First-principles data

[HSE] anatase O2Ti (#141), complex formed by a nitrogen-for-oxygen substitution and an oxygen vacancy (remark: N_O–v_O(+1) is lower with its parts further apart; a level of N_O–v_O may be missing; shallow levels aren't counted): lowest stable charge state = 1 e